DFT results

AgCuSe (space group P2_12_12_1, #19) / HSE06 / calculated E_gap 0.72 eV